* β-Mg₃As₂: DFT-PBEsol band gap temperature coefficient near 300 K at fixed lattice -0.108 meV/K, PBEsol high-frequency dielectric constant 11.8, total (electronic + ionic) dielectric constant calculated with PBEsol 25.0, mean energy of the infrared-active phonon modes at the PBEsol level 31 meV